First-principles data

With rev-vdW-DF2, we obtain for monoclinic SnGeSSe in P21/m a volume of the conventional unit cell of 193.5 Å³ and a number of atoms in the cell of 8.
With HSE06+D3, we obtain for orthorhombic BaZn2As2 a volume of the conventional unit cell of 441.2 Å³ and a number of formula units Z of 4.
With HSE06, we obtain for cubic NiCu3 in Pm-3m a volume of the conventional unit cell (4 atoms) of 46.09 Å³.
Calculations on tetragonal Hf2FeIn in P4/mmm with PBEsol yield a volume of the conventional unit cell (4 atoms) of 72.18 Å³ and a volume per atom of 18.04 Å³.
Calculations on hexagonal VCrGaC in P63mc with r2SCAN+rVV10 yield a volume of the conventional unit cell (8 atoms) of 90.32 Å³ and a volume per atom of 11.29 Å³.
Calculations on monoclinic Be2Si2P3Sb in C2 with SCAN+rVV10 yield a volume of the conventional unit cell (16 atoms) of 291.2 Å³.
Calculations on Mg2Hg4S3Te3 in P3m1 with PBEsol yield a volume of the conventional unit cell of 347.1 Å³ and a number of formula units Z of 1.
With HSE06, we obtain for orthorhombic Mn2Fe3 in Fmmm (remark: doubtful: it relaxed to a cell whose proportions differ from the given one's by over 8%) a volume of the conventional unit cell of 290.4 Å³ and a number of formula units Z of 4.